Calculated properties

NiPt₃ intermetallic (Cmmm, no. 65) was studied in DFT-PBEsol, where its λep (minority spin) equals 0.54 and its spin-resolved λtr for the minority channel equals 0.58.